DFT results

CuBrCl in Cmc2_1, no. 36 | r2SCAN+rVV10 | energy above hull: 5 meV/atom | cohesive energy: 2.92 eV/atom | density: 4.27 g/cm³
C3H3N7O3 in P-1, no. 2 | r2SCAN+rVV10 | energy above hull: 579 meV/atom | cohesive energy: 4.48 eV/atom | density: 1.84 g/cm³
CaMg30CoO32 in P4/mmm | r2SCAN+U | energy above hull: 17 meV/atom | density: 3.68 g/cm³
Cs3U2Ge2O11 in P2_1/c, no. 14 | r2SCAN+U | energy above hull: 0.0 meV/atom | density: 5.74 g/cm³
Ba3Zn5In2O11 in F-43m, no. 216 | r²SCAN | energy above hull: 0.0 meV/atom | cohesive energy: 4.43 eV/atom | density: 6.38 g/cm³
SrVTeO6 in P-31c | r²SCAN | energy above hull: 22 meV/atom | cohesive energy: 5.09 eV/atom | density: 4.87 g/cm³ | formation energy with spin-orbit coupling: -2.219 eV/atom
AgH2Cl4 in P-1, no. 2 | r2SCAN+rVV10 | energy above hull: 21 meV/atom | cohesive energy: 2.46 eV/atom | density: 2.87 g/cm³
CaCuF6 in C2/m, no. 12 | r²SCAN | energy above hull: 62 meV/atom | cohesive energy: 3.77 eV/atom | density: 3.79 g/cm³